Calculated properties

HSE06 predicts that Ba4ZrV3O12 (space group C2) has a theoretical band gap of 2.27 eV.
HSE06 gives monoclinic rubidium sodium silver antimonide (Rb3NaAg2Sb2) (space group Pm) a theoretical band gap of 1.49 eV.
HSE12 predicts that Hf3N (space group P6322) has a theoretical band gap of 0.00 eV.
HSE06 gives monoclinic Cm2AuP2O (space group C2/m) a theoretical band gap of 0.08 eV.
HSE06 predicts that Ru4GeSi (space group P4/mmm) has a theoretical band gap of 0.00 eV.
BEEF-vdW gives monoclinic iridium magnesium aluminum boride (Ir4Mg4AlB) (space group C2/m) a theoretical band gap of 0.00 eV.
HSE06 gives Mn5Se8 (space group P-3m1) a theoretical band gap of 0.00 eV.
HSE06 gives orthorhombic C7H7BF3KO (space group Pca21) a theoretical band gap of 4.99 eV.